According to r2SCAN meta-GGA, ZnInAlO4 [#63] has a vibrational free energy (50 K) of 71 meV/atom, a vibrational free energy (100 K) of 70 meV/atom, a vibrational free energy (200 K) of 61 meV/atom, a vibrational free energy (298 K) of 46 meV/atom, a vibrational free energy (600 K) of -36 meV/atom and a vibrational free energy (1000 K) of -200 meV/atom.
At the r2SCAN meta-GGA level, Ba2ZnIrO6 [#225] shows a vibrational free energy (50 K) of 53 meV/atom, a vibrational free energy (100 K) of 51 meV/atom, a vibrational free energy (200 K) of 38 meV/atom, a vibrational free energy (298 K) of 17 meV/atom, a vibrational free energy (600 K) of -87 meV/atom and a vibrational free energy (1000 K) of -281 meV/atom.